DFT results

According to r²SCAN with HSE06 band edges, N at the O position (NO) in T-yttrium tantalate in I41/a, no. 88 (remark: further charges may be stable) has an unpaired electron count at charge +3 of 0.00, an unpaired electron count at charge +2 of 1, an unpaired electron count at charge 0 of 1 and an unpaired electron count at charge -1 of 0.00.